First-principles data

Boltzmann equation in the hybrid HSE06 predicts that delafossite CuFeO2 (temperature: 300) has a mean frequency-normalised phonon linewidth at 300 K from HSE06 Boltzmann transport of 1.88 % and a relative coherence contribution to the lattice thermal conductivity at 300 K (BTE, HSE06) of 0.74 %.